| Formula | Space group | Case | Functional | Lattice thermal conductivity within one 100 nm grain (a) [W/(m K)] | Lattice thermal conductivity within one 100 nm grain (b) [W/(m K)] | Lattice thermal conductivity within one 100 nm grain (c) [W/(m K)] |
|---|---|---|---|---|---|---|
| Ba2Zn2P3 | C2/m | calculated at 300 K | r²SCAN+rVV10 | 0.85 | 1.6 | 0.70 |
| barium thioaluminate (BaAl2S4) | P4/nbm | calculated at 300 K | r²SCAN+rVV10 | 1.8 | 1.8 | 8.9 |